## tetragonal In2SiTe (I-42d), at a temperature of 300 K
r²SCAN+rVV10 results
50% quantile of the κ_L-weighted phonon frequency distribution for a 100 nm grain size: 44 1/cm
90% quantile of the κ_L-weighted phonon frequency distribution for a 100 nm grain size: 100 1/cm

## orthorhombic CuRhSnS4 (Imma), at a temperature of 600 K
DFT (r2SCAN) results
50% quantile of the κ_L-weighted phonon frequency distribution for a 100 nm grain size: 56 1/cm
90% quantile of the κ_L-weighted phonon frequency distribution for a 100 nm grain size: 146 1/cm

## LiNiPO4 (Cmcm), at 600 K
r²SCAN+U results
50% quantile of the κ_L-weighted phonon frequency distribution for a 100 nm grain size: 113 1/cm
90% quantile of the κ_L-weighted phonon frequency distribution for a 100 nm grain size: 302 1/cm

## trigonal BiPtSbO6 (P-31c), at a temperature of 300 K
DFT (r2SCAN) results
50% quantile of the κ_L-weighted phonon frequency distribution for a 100 nm grain size: 71 1/cm
90% quantile of the κ_L-weighted phonon frequency distribution for a 100 nm grain size: 210 1/cm

## ZnBe2S3 (Fdd2), at 600 K
DFT (r2SCAN) results
50% quantile of the κ_L-weighted phonon frequency distribution for a 100 nm grain size: 75 1/cm
90% quantile of the κ_L-weighted phonon frequency distribution for a 100 nm grain size: 224 1/cm

## tetragonal K2BaTa2O7 (I4/mmm), at a temperature of 600 K
DFT (r2SCAN) results
50% quantile of the κ_L-weighted phonon frequency distribution for a 100 nm grain size: 101 1/cm
90% quantile of the κ_L-weighted phonon frequency distribution for a 100 nm grain size: 368 1/cm

## trigonal CaMnTeO6 (P312), at a temperature of 300 K
r²SCAN+U results
50% quantile of the κ_L-weighted phonon frequency distribution for a 100 nm grain size: 106 1/cm
90% quantile of the κ_L-weighted phonon frequency distribution for a 100 nm grain size: 254 1/cm

## CoSn(BO3)2 (R-3), at 600 K
r²SCAN+U results
50% quantile of the κ_L-weighted phonon frequency distribution for a 100 nm grain size: 109 1/cm
90% quantile of the κ_L-weighted phonon frequency distribution for a 100 nm grain size: 278 1/cm

## tetragonal MgV4O9 (P4/n), at a temperature of 300 K
r²SCAN+U results
50% quantile of the κ_L-weighted phonon frequency distribution for a 100 nm grain size: 252 1/cm
90% quantile of the κ_L-weighted phonon frequency distribution for a 100 nm grain size: 621 1/cm

## zircon-type YbPO4, at a temperature of 300 K
DFT (r2SCAN) results
50% quantile of the κ_L-weighted phonon frequency distribution for a 100 nm grain size: 84 1/cm
90% quantile of the κ_L-weighted phonon frequency distribution for a 100 nm grain size: 203 1/cm

## orthorhombic CaSn2Te3 (Immm), at a temperature of 300 K
r²SCAN+rVV10 results
50% quantile of the κ_L-weighted phonon frequency distribution for a 100 nm grain size: 57 1/cm
90% quantile of the κ_L-weighted phonon frequency distribution for a 100 nm grain size: 93 1/cm

## monoclinic Li4RhSbO6 (C2), at a temperature of 300 K
DFT (r2SCAN) results
50% quantile of the κ_L-weighted phonon frequency distribution for a 100 nm grain size: 83 1/cm
90% quantile of the κ_L-weighted phonon frequency distribution for a 100 nm grain size: 259 1/cm

## orthorhombic BaEr2Se4 (Pnma), at a temperature of 600 K
r²SCAN+rVV10 results
50% quantile of the κ_L-weighted phonon frequency distribution for a 100 nm grain size: 45 1/cm
90% quantile of the κ_L-weighted phonon frequency distribution for a 100 nm grain size: 98 1/cm

## monoclinic YAlSe3 (Pm), at a temperature of 600 K
r²SCAN+rVV10 results
50% quantile of the κ_L-weighted phonon frequency distribution for a 100 nm grain size: 65 1/cm
90% quantile of the κ_L-weighted phonon frequency distribution for a 100 nm grain size: 166 1/cm

## monoclinic IrSiSe (P21/c), at a temperature of 600 K
DFT (r2SCAN) results
50% quantile of the κ_L-weighted phonon frequency distribution for a 100 nm grain size: 81 1/cm
90% quantile of the κ_L-weighted phonon frequency distribution for a 100 nm grain size: 145 1/cm

## rhombohedral GaAlCr2O6 (R3), at a temperature of 300 K
r²SCAN+U results
50% quantile of the κ_L-weighted phonon frequency distribution for a 100 nm grain size: 127 1/cm
90% quantile of the κ_L-weighted phonon frequency distribution for a 100 nm grain size: 307 1/cm